First-principles data

| Compound | Space group | Theory | Result |
|---|---|---|---|
| In3Ga2P4Sb | Cm | PBEsol | unit-cell volume (20 atoms) 496.1 Å³; volume per atom 24.81 Å³ |
| Sn3C4Si3 | Imm2 | PET-OMAD-S (machine-learned potential) | unit-cell volume 307.1 Å³; number of formula units Z 2; volume per atom 15.35 Å³ |